Simulation summary

According to HSE06 hybrid DFT, Sr2GdRuO6 (P21/c) has a phonon mean free path at which the normalized cumulative κL reaches 0.5 (BTE with HSE06, T = 300 K) of 21.4 nm and a τ_4ph⁻¹/τ_tot⁻¹ for heat-carrying phonons at T = 300 K (HSE06, Boltzmann equation) of 10.1 %. According to HSE06 hybrid DFT, Hf2AgN (Cmcm) has a phonon mean free path at which the normalized cumulative κL reaches 0.5 (BTE with HSE06, T = 300 K) of 25.4 nm and a τ_4ph⁻¹/τ_tot⁻¹ for heat-carrying phonons at T = 300 K (HSE06, Boltzmann equation) of 10.4 %.